DFT results

With r²SCAN with HSE06's shift, we obtain for amorphous Sb44Te56 (remark: a learned potential made the glass) an index of refraction (n) for 1550 nm light of 5.366.
Calculations on amorphous Ge25Se43Si32 with r²SCAN with HSE06's shift (remark: a learned potential made the glass) yield an index of refraction (n) for 1550 nm light of 2.996.
With r²SCAN with HSE06's shift, we obtain for amorphous S11Sb60Te29 (remark: a learned potential made the glass) an index of refraction (n) for 1550 nm light of 5.250.
Calculations on amorphous As47Ge13Se40 with r²SCAN with HSE06's shift (remark: a learned potential made the glass) yield an index of refraction (n) for 1550 nm light of 3.078.